Simulation summary

* C10H16Ag2I4N4 (space group P-1): r²SCAN+rVV10 elastic stiffness constant C11 27.3 GPa, elastic stiffness constant C12 7.6 GPa, elastic stiffness constant C13 9.3 GPa, elastic stiffness constant C22 20.3 GPa, elastic stiffness constant C23 8.0 GPa, elastic stiffness constant C33 29.2 GPa